DFT results

Calculations on Hg2P2Se6 (No. 163) with r²SCAN+rVV10 (remark: the crystal is unstable) yield a −ΔE_rxn for O2 uptake of 5.77 eV per molecule.

Calculations on Rb3AsSe4 (No. 217) with r²SCAN+rVV10 (remark: the crystal is unstable) yield a −ΔE_rxn for O2 uptake of 4.00 eV per molecule.

With r2SCAN, we obtain for Na2Au (No. 140) (species: O2) a −ΔE_rxn for O2 uptake of 7.82 eV per molecule and a gravimetric O2 uptake in the first step of 1.6 %.

Calculations on Li2PdPt (P-6m2) (species: O2) with optB86b-vdW yield a −ΔE_rxn for O2 uptake of 9.36 eV per molecule and a gravimetric O2 uptake in the first step of 1.0 %.